Calculated properties

r2SCAN run on Ta₃Nb₆Mo [No. 11] finished: electrons per atom (filled shells, Ta 5d) = 3.9, band centre from the Fermi level (filled shells, Ta 5d) = -1.69 eV, electrons per atom (filled shells, Nb 4d) = 4.3, band centre from the Fermi level (filled shells, Nb 4d) = -1.76 eV, electrons per atom (filled shells, Mo 4d) = 5.3, band centre from the Fermi level (filled shells, Mo 4d) = -1.90 eV
r2SCAN+rVV10 run on RbLaTiSe₄ [No. 11] finished: electrons per atom (filled shells, Rb 4p) = 6.0, band centre from the valence band top (filled shells, Rb 4p) = -10.21 eV, electrons per atom (filled shells, La 5d) = 1.8, electrons per atom (filled shells, La 4f) = 0.2, band centre from the valence band top (filled shells, La 4f) = -1.19 eV, electrons per atom (filled shells, Ti 3d) = 2.7
r2SCAN run on Ni3Rh2Te8 [C2/m] finished: electrons per atom (filled shells, Ni 3d) = 8.9, band centre from the Fermi level (filled shells, Ni 3d) = -2.37 eV, electrons per atom (filled shells, Rh 4d) = 8.4, band centre from the Fermi level (filled shells, Rh 4d) = -2.85 eV, electrons per atom (filled shells, Te 5s) = 1.9, band centre from the Fermi level (filled shells, Te 5s) = -11.96 eV
r2SCAN run on Ba₆SrMg₂ [No. 12] finished: electrons per atom (filled shells, Ba 5p) = 6.0, band centre from the Fermi level (filled shells, Ba 5p) = -14.51 eV
r2SCAN+rVV10 run on Rb₃USb₃Se₈ [No. 166] finished: electrons per atom (filled shells, Rb 4p) = 6.0, band centre from the valence band top (filled shells, Rb 4p) = -11.52 eV, electrons per atom (filled shells, U 6d) = 2.4, electrons per atom (filled shells, U 5f) = 2.9, band centre from the valence band top (filled shells, U 5f) = -0.62 eV, electrons per atom (filled shells, Sb 5s) = 2.0
r2SCAN run on PrRuGe [P4/nmm] finished: electrons per atom (filled shells, Pr 5d) = 2.2, band centre from the Fermi level (filled shells, Pr 5d) = -2.01 eV, electrons per atom (filled shells, Ru 4d) = 7.4, band centre from the Fermi level (filled shells, Ru 4d) = -2.25 eV, electrons per atom (filled shells, Ge 4s) = 1.3, band centre from the Fermi level (filled shells, Ge 4s) = -9.04 eV
r2SCAN+U run on Ag₂Cu₂AsO₆ [No. 12] finished: electrons per atom (filled shells, Ag 4d) = 9.7, band centre from the Fermi level (filled shells, Ag 4d) = -2.85 eV, electrons per atom (filled shells, Cu 3d) = 9.2, band centre from the Fermi level (filled shells, Cu 3d) = -3.82 eV, electrons per atom (filled shells, As 4s) = 0.7, band centre from the Fermi level (filled shells, As 4s) = -10.05 eV
r2SCAN run on PuGa [Immm] finished: electrons per atom (filled shells, Pu 6d) = 2.3, band centre from the Fermi level (filled shells, Pu 6d) = -2.42 eV, electrons per atom (filled shells, Pu 5f) = 5.4, band centre from the Fermi level (filled shells, Pu 5f) = -1.08 eV, electrons per atom (filled shells, Ga 4s) = 0.9, band centre from the Fermi level (filled shells, Ga 4s) = -6.22 eV
r2SCAN+rVV10 run on C3HI2NS [P21/c] finished: electrons per atom (filled shells, S 3p) = 3.7, band centre from the valence band top (filled shells, S 3p) = -3.94 eV, electrons per atom (filled shells, I 5p) = 4.8, band centre from the valence band top (filled shells, I 5p) = -2.06 eV
r2SCAN run on Zr₃Cr₈Al [No. 1] finished: electrons per atom (filled shells, Zr 4d) = 3.1, band centre from the Fermi level (filled shells, Zr 4d) = -1.78 eV, electrons per atom (filled shells, Cr 3d) = 5.0, band centre from the Fermi level (filled shells, Cr 3d) = -2.01 eV, electrons per atom (filled shells, Al 3p) = 2.6, band centre from the Fermi level (filled shells, Al 3p) = -2.81 eV
r2SCAN run on Pd4BiAs [C2/c] finished: electrons per atom (filled shells, As 4s) = 1.7, band centre from the Fermi level (filled shells, As 4s) = -11.66 eV, electrons per atom (filled shells, As 4p) = 3.4, band centre from the Fermi level (filled shells, As 4p) = -4.47 eV
r2SCAN run on Ca₂Pd₆BiSb [No. 12] finished: electrons per atom (filled shells, Sb 5s) = 1.6, band centre from the Fermi level (filled shells, Sb 5s) = -10.20 eV, electrons per atom (filled shells, Sb 5p) = 3.6, band centre from the Fermi level (filled shells, Sb 5p) = -3.74 eV
r2SCAN run on Sc2PuS4 [Cmcm] finished: electrons per atom (filled shells, Sc 3d) = 1.7, electrons per atom (filled shells, Pu 6d) = 1.9, electrons per atom (filled shells, Pu 5f) = 5.5, band centre from the Fermi level (filled shells, Pu 5f) = -0.77 eV, electrons per atom (filled shells, S 3p) = 4.7, band centre from the Fermi level (filled shells, S 3p) = -4.28 eV
r2SCAN+U run on AgMnVCl₆ [No. 163] finished: electrons per atom (filled shells, Cl 3p) = 5.5, band centre from the valence band top (filled shells, Cl 3p) = -3.06 eV
r2SCAN run on ordered Mg₀.₂₅Zn₀.₇₅Rh [No. 166] finished: electrons per atom (filled shells, Rh 4d) = 8.7, band centre from the Fermi level (filled shells, Rh 4d) = -1.87 eV, electrons per atom (filled shells, Zn 3d) = 10, band centre from the Fermi level (filled shells, Zn 3d) = -6.64 eV
r2SCAN+rVV10 run on ReO₃F [No. 13] finished: electrons per atom (filled shells, Re 5d) = 3.8, band centre from the valence band top (filled shells, Re 5d) = -4.16 eV, electrons per atom (filled shells, O 2p) = 4.5, band centre from the valence band top (filled shells, O 2p) = -2.03 eV, electrons per atom (filled shells, F 2p) = 5.6, band centre from the valence band top (filled shells, F 2p) = -2.44 eV
r2SCAN run on Ti₂FeAl [No. 123] finished: electrons per atom (filled shells, Ti 3d) = 3.0, band centre from the Fermi level (filled shells, Ti 3d) = -2.02 eV, electrons per atom (filled shells, Fe 3d) = 6.8, band centre from the Fermi level (filled shells, Fe 3d) = -2.27 eV, electrons per atom (filled shells, Al 3p) = 2.6, band centre from the Fermi level (filled shells, Al 3p) = -3.03 eV
r2SCAN run on K2SrNb6Cl18 [R-3] finished: electrons per atom (filled shells, K 3p) = 6.0, band centre from the valence band top (filled shells, K 3p) = -14.17 eV, electrons per atom (filled shells, Nb 4d) = 3.8, band centre from the valence band top (filled shells, Nb 4d) = -3.10 eV, electrons per atom (filled shells, Cl 3p) = 5.4, band centre from the valence band top (filled shells, Cl 3p) = -4.24 eV
r2SCAN+rVV10 run on C18H26N4O12Zn [P-1] finished: electrons per atom (filled shells, N 2p) = 3.7, band centre from the valence band top (filled shells, N 2p) = -5.99 eV, electrons per atom (filled shells, H 1s) = 0.6, band centre from the valence band top (filled shells, H 1s) = -6.13 eV, electrons per atom (filled shells, Zn 3d) = 10, band centre from the valence band top (filled shells, Zn 3d) = -4.08 eV
r2SCAN+U run on CsIn2PuBr6 [P1] finished: electrons per atom (filled shells, Cs 5p) = 6.0, band centre from the valence band top (filled shells, Cs 5p) = -7.97 eV, electrons per atom (filled shells, In 5s) = 1.9, band centre from the valence band top (filled shells, In 5s) = -2.42 eV, electrons per atom (filled shells, In 5p) = 0.8, electrons per atom (filled shells, Pu 6d) = 1.8
r2SCAN run on MnAl₂Si [No. 194] finished: electrons per atom (filled shells, Mn 3d) = 6.3, band centre from the Fermi level (filled shells, Mn 3d) = -1.59 eV, electrons per atom (filled shells, Al 3p) = 2.2, band centre from the Fermi level (filled shells, Al 3p) = -4.44 eV, electrons per atom (filled shells, Si 3p) = 2.7, band centre from the Fermi level (filled shells, Si 3p) = -4.24 eV
r2SCAN run on AgCuP₂O₆ [No. 15] finished: electrons per atom (filled shells, Ag 4d) = 9.9, band centre from the valence band top (filled shells, Ag 4d) = -2.34 eV, electrons per atom (filled shells, Cu 3d) = 9.7, band centre from the valence band top (filled shells, Cu 3d) = -0.40 eV, electrons per atom (filled shells, P 3p) = 1.0, band centre from the valence band top (filled shells, P 3p) = -7.61 eV
r2SCAN run on CaYIrGe₂ [No. 12] finished: electrons per atom (filled shells, Y 4d) = 2.1, band centre from the Fermi level (filled shells, Y 4d) = -2.55 eV, electrons per atom (filled shells, Ir 5d) = 8.2, band centre from the Fermi level (filled shells, Ir 5d) = -2.68 eV, electrons per atom (filled shells, Ge 4s) = 1.5, band centre from the Fermi level (filled shells, Ge 4s) = -8.75 eV
r2SCAN run on Sr2Pt4AgSn3 [P-4m2] finished: electrons per atom (filled shells, Sn 5p) = 2.9, band centre from the Fermi level (filled shells, Sn 5p) = -3.35 eV